Computed values

Calculations on monoclinic strontium chromium fluoride (SrCrF5) (C2/c) with PBEsol+DMFT yield a largest long-lived d-shell local moment in the paramagnetic state of 2.932 Bohr magnetons and an instantaneous d-shell moment (maximum over sites) of 3.011 Bohr magnetons. With PBEsol+DMFT, we obtain for iron on the titanium site in trigonal strontium titanium rhodium oxide (Sr3Ti2RhO9) (P-3m1) (1-in-6 replacement) (remark: doubtful: the result may owe much to the strain of another method's geometry) a largest long-lived d-shell local moment in the paramagnetic state of 2.954 Bohr magnetons and an instantaneous d-shell moment (maximum over sites) of 3.192 Bohr magnetons. With PBEsol+DMFT, we obtain for orthorhombic manganese orthostannate (Cmmm) a largest long-lived d-shell local moment in the paramagnetic state of 4.863 Bohr magnetons and an instantaneous d-shell moment (maximum over sites) of 4.877 Bohr magnetons. Calculations on tetragonal iron aluminum silicide (Fe2AlSi) (P4/mmm) with PBEsol+DMFT yield a largest long-lived d-shell local moment in the paramagnetic state of 0.222 Bohr magnetons, an instantaneous d-shell moment (maximum over sites) of 1.594 Bohr magnetons and a m*/m_band of 1.373. With PBEsol+DMFT, we obtain for cubic Ni-Mg compound Ni7Mg (Fm-3m) (under biaxial strain of -1% in the (001) plane) a largest long-lived d-shell local moment in the paramagnetic state of 0.259 Bohr magnetons, an instantaneous d-shell moment (maximum over sites) of 1.027 Bohr magnetons and a m*/m_band of 2.118. Calculations on Ca2CuO3 (Immm) (-1% biaxial strain in the (100) plane) with PBEsol+DMFT yield a largest long-lived d-shell local moment in the paramagnetic state of 0.738 Bohr magnetons and an instantaneous d-shell moment (maximum over sites) of 0.901 Bohr magnetons. With PBEsol+DMFT, we obtain for C54 TiGe2 (Fddd) a largest long-lived d-shell local moment in the paramagnetic state of 0.106 Bohr magnetons, an instantaneous d-shell moment (maximum over sites) of 1.639 Bohr magnetons and a m*/m_band of 1.116. With PBEsol+DMFT, we obtain for MgLa2CoCu (P4/mmm) (on the lattice of MgLa2CoAg) a largest long-lived d-shell local moment in the paramagnetic state of 0.037 Bohr magnetons, an instantaneous d-shell moment (maximum over sites) of 1.330 Bohr magnetons and a m*/m_band of 1.050. Calculations on orthorhombic Ti-Mo-Pt-Al compound TiMoPt2Al4 (Pmm2) with PBEsol+DMFT yield a largest long-lived d-shell local moment in the paramagnetic state of 0.370 Bohr magnetons, an instantaneous d-shell moment (maximum over sites) of 1.808 Bohr magnetons and a m*/m_band of 1.178. Calculations on tetragonal strontium iron cobalt silicide (SrFeCoSi2) (I-4m2) with PBEsol+DMFT yield a largest long-lived d-shell local moment in the paramagnetic state of 0.282 Bohr magnetons, an instantaneous d-shell moment (maximum over sites) of 1.697 Bohr magnetons and a m*/m_band of 1.320. Calculations on the (101) surface of tetragonal tantalum niobium oxide (TaNb2O6) (P4_2/mnm) (8.6 Å thick layer) with PBEsol+DMFT yield a largest long-lived d-shell local moment in the paramagnetic state of 0.241 Bohr magnetons and an instantaneous d-shell moment (maximum over sites) of 1.452 Bohr magnetons. With PBEsol+DMFT, we obtain for orthorhombic tantalum titanium manganese boride (TaTiMn4B2) (Amm2) (ε = +2.4% along [100], all other strain components zero) a largest long-lived d-shell local moment in the paramagnetic state of 0.454 Bohr magnetons, an instantaneous d-shell moment (maximum over sites) of 1.987 Bohr magnetons and a m*/m_band of 1.479.